{"formula": "Nb5In", "sg": "Cmmm", "xc": "r2SCAN meta-GGA", "volume of the conventional unit cell (12 atoms) [Å³]": 221.8, "volume per atom [Å³]": 18.48}